DFT results

When CrTe2 in Pnnm, no. 58 (biaxially strained by -0.5% in the (001) plane) is calculated with MACE-MPA-0 (machine-learned potential) (remark: not the ground state), the volume is 25.6 Å³ per atom.